Q: What does SevenNet-0 (machine-learned potential) give for TaBi (I41md)?
A: The unit-cell volume is 192.2 Å³ and the number of formula units Z is 4.

Q: What does r²SCAN give for Al3 La3 O12 Sc2 (Ia3̄d)?
A: The conventional cell volume (160 atoms) is 2059 Å³.

Task: estimate the MACE-MPA-0 (machine-learned potential) result for Fe4 Ni1 Pd4 (I4/mmm).
Answer: cell volume 246.1 Å³ and number of atoms in the cell 18

Task: estimate the MS-PBEl result for La2SbSe (C2/m).
Answer: cell volume 252.6 Å³, number of atoms in the cell 8 and volume per atom 31.58 Å³

Task: estimate the LDA result for O4 Pt1 Sn1 (I4₁md).
Answer: conventional cell volume (Z = 4) 264.8 Å³

Task: estimate the BLYP result for Co1 Ir1 Ni2 Si4 (Pm).
Answer: conventional cell volume (8 atoms) 108.2 Å³

Task: estimate the r²SCAN result for La2PdAl (P4/mmm) (remark: doubtful: it relaxed to a cell whose proportions differ from the given one's by over 8%).
Answer: volume of the conventional unit cell (4 atoms) 104.9 Å³

Q: What does LDA give for S1 Se1 W1 (R3m)?
A: The conventional cell volume (hexagonal axes, 9 atoms) is 164.4 Å³.

Q: What does HSE06 give for vacancy-ordered double perovskite Rb2PtCl6 (Fm-3m)?
A: The unit cell volume (36 atoms) is 1044 Å³ and the volume per atom is 29.01 Å³.

Q: What does r²SCAN give for TiCoZnAl (F-43m)?
A: The conventional cell volume (16 atoms) is 212.3 Å³ and the volume per atom is 13.27 Å³.

Q: What does r²SCAN give for Hf1 Ir3 Sc2 Ti1 (Cm)?
A: The cell volume V (14 atoms) is 255.9 Å³.

Task: estimate the r2SCAN+rVV10 result for B1 Ba1 Bi1 S4 (P2₁/m).
Answer: conventional cell volume 315.4 Å³ and number of atoms in the cell 14

Q: What does MS1 give for La2 O2 Se1 (I4/mmm)?
A: The volume of the unit cell is 207.3 Å³, the number of atoms in the cell is 10 and the volume per atom is 20.73 Å³.

Q: What does r²SCAN give for Cs2 I2 Na2 O1 (I4/mmm)?
A: The cell volume V (14 atoms) is 493.2 Å³.

Task: estimate the PBEsol result for Mg1 Pb1 Sn1 Te3 (Imm2).
Answer: unit cell volume (12 atoms) 363.3 Å³

Q: What does PBEsol give for V2WC2 (R3m)?
A: The unit cell volume (hexagonal axes, Z = 3) is 155.4 Å³.

Q: What does r²SCAN give for Cd1 Cu2 Pd1 (P4/mmm)?
A: The volume of the conventional unit cell (4 atoms) is 57.16 Å³.

Task: estimate the PBE result for RbNaTa4O12 (F-43m).
Answer: unit cell volume (72 atoms) 1180 Å³

Q: What does r2SCAN+rVV10 give for Cl3 Hf1 N3 Ti2 (Aea2)?
A: The conventional cell volume (Z = 16) is 2678 Å³.

Q: What does PBE give for Se1 Te3 Zn4 (R3m)?
A: The cell volume (hexagonal axes) is 672.6 Å³ and the number of formula units Z is 3.

Q: What does r²SCAN give for Al2SiSe (I-42d)?
A: The unit-cell volume (16 atoms) is 374.9 Å³.

Q: What does PBE give for Bi2 Li9 Sb1 (Immm)?
A: The cell volume (24 atoms) is 455.0 Å³.

Task: estimate the r²SCAN result for As1 C1 Zr3 (Cmcm).
Answer: volume of the conventional unit cell (20 atoms) 345.8 Å³

Task: estimate the AM05 result for BaCa2Sn (Cmcm).
Answer: volume of the conventional unit cell 615.7 Å³ and number of atoms in the cell 16

Q: What does r²SCAN give for Ru1 Sn1 Th1 (Pnma)?
A: The unit cell volume (12 atoms) is 273.7 Å³.

Q: What does PET-OMat-S (machine-learned potential) give for Pb4ZnS3Se2 (I4mm)?
A: The cell volume V (Z = 2) is 536.3 Å³.

Task: estimate the CAM-B3LYP result for Ac1 Ag1 O1 Se1 (P4/nmm).
Answer: conventional cell volume 176.0 Å³, number of atoms in the cell 8 and volume per atom 22.00 Å³

Q: What does r2SCAN+rVV10 give for C10H4N4S4 (P21/c)?
A: The unit cell volume is 557.9 Å³, the number of atoms in the cell is 44 and the volume per atom is 12.68 Å³.

Task: estimate the r²SCAN result for Cs2Zn3Al3P6 (R32).
Answer: volume of the unit cell (hexagonal axes, 42 atoms) 947.5 Å³ and volume per atom 22.56 Å³

Task: estimate the HSE06 result for C1 Co1 N2 (R3̄m).
Answer: unit cell volume (hexagonal axes, Z = 3) 106.9 Å³ and volume per atom 8.907 Å³

Task: estimate the MS-PBEl result for Ni5 Si1 (Cmmm).
Answer: cell volume V (Z = 2) 125.2 Å³

Task: estimate the LDA result for Al1 In1 Se3 (R32).
Answer: volume of the unit cell (hexagonal axes, 30 atoms) 673.7 Å³